Computed values

Task: estimate the r2SCAN with spin-orbit coupling in second variation result for Ba₃FeO₇Sb [#107].
Answer: r2SCAN orbital moment on the atom with the largest magnetic moment 0.018 μ_B

Task: estimate the r2SCAN with spin-orbit coupling in second variation result for lanthanum cobalt arsenide (LaCo₂As₂) [#139].
Answer: r2SCAN orbital moment on the atom with the largest magnetic moment 0.045 μ_B